First-principles data

r2SCAN predicts that hexagonal GdAsO3 (No. 194) has a density ρ of 6.56 g/cm³, an energy above the convex hull of competing phases of 378 meV per atom and an E_coh of 5.30 eV per atom.